DFT results

| compound | symmetry | expt. | theory | result |
|---|---|---|---|---|
| ZrAu₂Zn₈ | Immm | - | r2SCAN meta-GGA | energy above hull 75 meV/atom; cohesive energy 2.38 eV/atom; states at Fermi level 0.26 per eV per atom; unenhanced Sommerfeld coefficient 6.8 mJ/(mol K²); density 9.45 g/cm³; formation energy with spin-orbit coupling -0.179 eV/atom |
| LaRh₅Si₂ | Immm | - | r2SCAN meta-GGA | energy above hull 17 meV/atom; cohesive energy 5.90 eV/atom; states at Fermi level 0.49 per eV per atom; unenhanced Sommerfeld coefficient 9.20 mJ/(mol K²); density 9.17 g/cm³ |
| SnBi₃ | R3̄m | - | r2SCAN+rVV10 | energy above hull 62 meV/atom; cohesive energy 2.71 eV/atom; states at Fermi level 0.37 per eV per atom; unenhanced Sommerfeld coefficient 3.48 mJ/(mol K²); density 9.26 g/cm³; formation energy with spin-orbit coupling 0.072 eV/atom |
| Y3Mg3PdPt2 | P-62m | - | r2SCAN meta-GGA | energy above hull 2 meV/atom; cohesive energy 4.57 eV/atom; states at Fermi level 0.87 per eV per atom; unenhanced Sommerfeld coefficient 18.36 mJ/(mol K²); density 7.24 g/cm³; formation energy with spin-orbit coupling -0.897 eV/atom |
| Ba₃Mg₇In₂ | P2/m | - | r2SCAN meta-GGA | energy above hull 84 meV/atom; cohesive energy 2.08 eV/atom; states at Fermi level 0.62 per eV per atom; unenhanced Sommerfeld coefficient 17.4 mJ/(mol K²); density 3.40 g/cm³ |
| Zr4InGa | P4/mcc | - | r2SCAN meta-GGA | energy above hull 63 meV/atom; cohesive energy 5.05 eV/atom; states at Fermi level 0.92 per eV per atom; unenhanced Sommerfeld coefficient 12.96 mJ/(mol K²); density 7.01 g/cm³ |
| V₅Ir | Cmmm | - | r2SCAN meta-GGA | energy above hull 40 meV/atom; cohesive energy 5.43 eV/atom; states at Fermi level 0.68 per eV per atom; unenhanced Sommerfeld coefficient 9.66 mJ/(mol K²); density 9.34 g/cm³; formation energy with spin-orbit coupling -0.358 eV/atom |
| La₈CoIn₃ | P6₃mc | - | r2SCAN meta-GGA | energy above hull 0.0 meV/atom; cohesive energy 4.02 eV/atom; states at Fermi level 0.34 per eV per atom; unenhanced Sommerfeld coefficient 9.5 mJ/(mol K²); density 6.69 g/cm³ |
| La6RuTe5 | C2/m | - | r2SCAN+rVV10 | energy above hull 0.0 meV/atom; cohesive energy 5.30 eV/atom; states at Fermi level 0.47 per eV per atom; unenhanced Sommerfeld coefficient 13.3 mJ/(mol K²); density 6.52 g/cm³; formation energy with spin-orbit coupling -1.581 eV/atom |
| ScHfB₄ | Immm | - | r2SCAN meta-GGA | energy above hull 0.0 meV/atom; cohesive energy 6.86 eV/atom; states at Fermi level 0.18 per eV per atom; unenhanced Sommerfeld coefficient 2.58 mJ/(mol K²); density 7.43 g/cm³; formation energy with spin-orbit coupling -1.003 eV/atom |
| CrN | I4/m | CrN (fcc, Fm-3m): density 6.14 g/cm³; CrN (rock-salt, Fm-3m): cohesive energy 5.15 eV per atom | r2SCAN meta-GGA | energy above hull 384 meV/atom; cohesive energy 4.62 eV/atom; states at Fermi level 0.48 per eV per atom; unenhanced Sommerfeld coefficient 2.24 mJ/(mol K²); density 4.60 g/cm³ |
| Ca₂Sc₂Pb₂O | I4/mmm | - | r2SCAN meta-GGA | energy above hull 0.0 meV/atom; cohesive energy 4.43 eV/atom; states at Fermi level 0.11 per eV per atom; unenhanced Sommerfeld coefficient 1.82 mJ/(mol K²); density 6.07 g/cm³; formation energy with spin-orbit coupling -1.498 eV/atom |